r2SCAN, harmonic predicts that HfPtAu (P4/nmm, tetragonal) has a vibrational entropy S_vib at 298 K (r2SCAN) of 130.8 J/(mol K), a highest Γ-point phonon frequency without LO-TO splitting (r2SCAN) of 156 1/cm, a r²SCAN minimum phonon frequency (negative if imaginary, otherwise set to 0) of 0 1/cm, a lowest zone-center optical phonon frequency from r2SCAN (imaginary modes shown as negative) of 70 1/cm, an average phonon frequency (r2SCAN) of 106 1/cm and a ZPVE (r²SCAN) of 19.7 meV per atom. r2SCAN+rVV10 gives amorphous As5Se70Te25 (remark: a learned potential made the glass) a vibrational entropy at 300 K of 5.60 k_B per atom and an E_ZPE of 21.9 meV per atom. r2SCAN meta-GGA predicts that glassy Mo56Fe27Zr11W6 (remark: a learned potential made the glass; some cells are partly ordered) has a vibrational entropy at 300 K of 4.10 k_B per atom and an E_ZPE of 30.2 meV per atom. PBEsol+DMFT gives Sn2TiTe2Se4 (C2/m, monoclinic) (-2% (001) biaxial strain) a γ of 8.937 mJ/(mol K²). a learned potential, harmonic, at constant volume, on a structure that the potential relaxed and DFT didn't gives Na5C8S2 (Imm2, orthorhombic) a MLIP harmonic CV(298 K) of 237 J/(mol K). r2SCAN meta-GGA predicts that glassy Co39Fe34B22P5 (remark: a learned potential made the glass) has a vibrational entropy at 300 K of 2.92 k_B per atom and an E_ZPE of 51.4 meV per atom. r2SCAN meta-GGA gives Y3MnGa3 (C2/m, monoclinic) a hull distance of 9 meV per atom, a cohesive energy per atom of 4.09 eV/atom, a total density of states (TDOS) at EF of 0.47 per eV per atom, a γ_band of 7.77 mJ/(mol K²) and a density of 5.60 g/cm^3. PBEsol+DMFT gives MoGeO2 (R-3m) a γ of 3.276 mJ/(mol K²).